| compound | functional | result |
|---|---|---|
| P4/mcc TaTe$_4$ (100) on I$\bar{4}$ BPO$_4$ (100) | r2SCAN+rVV10 | minimum interfacial distance 2.94 Å; interfacial dipole shift 0.38 eV |
| R-3m PdCoO2(0001) on R-3c Al2O3(0001) | r2SCAN+rVV10 | minimum interfacial distance 2.29 Å; interfacial dipole shift 1.58 eV |
| Amm2 BaTiO$_3$ (100) on Fd$\bar{3}$m Ge (100) | r2SCAN+rVV10 | minimum interfacial distance 1.97 Å; interfacial dipole shift -0.337 eV |
| I4/mmm In (001) on P4$_2$/mnm ZnF$_2$ (100) | r2SCAN+rVV10 | minimum interfacial distance 2.45 Å; interfacial dipole shift -0.900 eV |
| P6$_3$/mmc Zn (0001) on R$\bar{3}$m Sr$_3$P$_2$O$_8$ (0001) | r2SCAN+rVV10 | minimum interfacial distance 2.41 Å; interfacial dipole shift 2.29 eV |
| Pnma NiSi(001) on P-3m1 CaMg2As2(10-11) | r2SCAN+rVV10 | minimum interfacial distance 2.42 Å; interfacial dipole shift 1.50 eV |
| Cmc2$_1$ Si$_2$N$_2$O (100) on R3m InGaZnO$_4$ (11$\bar{2}$0), coincidence cell 2 | r2SCAN+rVV10 | minimum interfacial distance 1.61 Å |
| I4$_1$md TaAs (001) on P2$_1$3 CoSi (100) | r2SCAN+rVV10 | minimum interfacial distance 2.30 Å; contact potential across the interface -0.228 eV |
| Pm$\bar{3}$m FeCo (110) on Pnnm OsSb$_2$ (010) | r2SCAN+rVV10 | minimum interfacial distance 2.43 Å; interfacial dipole shift 0.347 eV |
| P6$_4$22 TaSi$_2$ (10$\bar{1}$0) on P4/nmm BiOCl (001) | r2SCAN+rVV10 | minimum interfacial distance 2.47 Å |
| Pm-3m ScPd3(100) on Imma MgB7(010) | r2SCAN+rVV10 | minimum interfacial distance 2.14 Å; interfacial dipole shift 1.07 eV |
| Im-3m Cr(100) on P21/m ZrSe3(001) | r2SCAN+rVV10 | minimum interfacial distance 2.40 Å; interfacial dipole shift -1.14 eV |
| P$\bar{3}$m1 TiTe$_2$ (0001) on R$\bar{3}$m KLaS$_2$ (0001) | r2SCAN+rVV10 | minimum interfacial distance 3.33 Å; interfacial dipole shift 2.16 eV |
| P6/mmm MgB2(10-11) on P63/mmc BN(0001) | r2SCAN+rVV10 | minimum interfacial distance 3.18 Å; interfacial dipole shift 0.570 eV |
| P6$_3$/mmc Hf (10$\bar{1}$1) on Pm$\bar{3}$m SrZrO$_3$ (110) | r2SCAN+rVV10 | minimum interfacial distance 2.05 Å; interfacial dipole shift 1.41 eV |
| Pm$\bar{3}$m RuAl (110) on P4mm BaTiO$_3$ (100) | r2SCAN+rVV10 | minimum interfacial distance 1.92 Å; interfacial dipole shift 0.23 eV |